DFT results

Compound	Space group	Functional	Result
RuLa4	I41/amd	r²SCAN	mean Bader basin volume (La) 35.6 Å³; mean Bader basin volume (Ru) 30.8 Å³
Sc3AsS2	P-3m1	r²SCAN	mean Bader basin volume (Sc) 10.9 Å³; mean Bader basin volume (As) 28.4 Å³; mean Bader basin volume (S) 25.4 Å³
SnCuYS3	Cmcm	r²SCAN	mean Bader basin volume (Y) 14.1 Å³; mean Bader basin volume (Cu) 12.9 Å³; mean Bader basin volume (Sn) 22.1 Å³; mean Bader basin volume (S) 26.1 Å³
green phase CuGd2BaO5	-	r²SCAN+U	mean Bader basin volume (Ba) 23.1 Å³; mean Bader basin volume (Gd) 14.0 Å³; mean Bader basin volume (Cu) 9.9 Å³; mean Bader basin volume (O) 13.3 Å³
MoV8Hf3	P3m1	r²SCAN	mean Bader basin volume (Hf) 15.6 Å³; mean Bader basin volume (V) 14.9 Å³; mean Bader basin volume (Mo) 21.0 Å³
Hf4CoNiP2	Pm	r²SCAN	mean Bader basin volume (Hf) 14.1 Å³; mean Bader basin volume (Co) 16.9 Å³; mean Bader basin volume (Ni) 16.9 Å³; mean Bader basin volume (P) 19.3 Å³
WCrNi14	P4/mmm	r²SCAN	mean Bader basin volume (W) 13.2 Å³; mean Bader basin volume (Cr) 9.6 Å³; mean Bader basin volume (Ni) 10.9 Å³
MoNb2TaTi	P21/m	r²SCAN	mean Bader basin volume (Ti) 11.6 Å³; mean Bader basin volume (Ta) 19.2 Å³; mean Bader basin volume (Nb) 17.4 Å³; mean Bader basin volume (Mo) 20.6 Å³